Sc-Zr-Au-Zn compound ScZrAu2Zn2 (P-3m1) by DFT-r2SCAN -> ε′(633 nm) -1.2, Im(ε) at 633 nm 18